Simulation summary

Within r²SCAN+U, Sr3Y2BiCu3FeO12 [Amm2] is found to have an electric field gradient Vzz at Bi of -65.4 ×10²¹ V/m², an asymmetry parameter of the electric field gradient at Bi of 0.01, a magnitude of e²qQ/h at the Bi site of 667 MHz, a highest nuclear quadrupole resonance frequency of bismuth of 111 MHz, an electric field gradient Vzz at Fe of 3.15 ×10²¹ V/m² and an asymmetry parameter of the electric field gradient at Fe of 0.02.